DFT results

compound  theory  shortest nearest-neighbor distance across the interface [angstrom]  interfacial dipole [eV]
cubic CaF2(110) with a cubic ScPt3(100) overlayer, fit 4  r²SCAN+rVV10  2.08  2.57
cubic Ge(100) with an oP10-CrB4(101) overlayer  r²SCAN+rVV10  2.32  0.51